DFT results

BaSrGaNbO6 (F-43m)
functional: PBE0
heat of formation: -2.8 eV per atom

Lu2Pt3Pd3 (Pmmm)
functional: WC
remark: doubtful: it includes the strain energy of another functional's geometry
heat of formation: -1.0 eV per atom

PaAmO4 (P4/mmm)
functional: r2SCAN
heat of formation: -3.8 eV per atom

ScZr6N8 (Fm-3m)
functional: r2SCAN
heat of formation: -1.9 eV per atom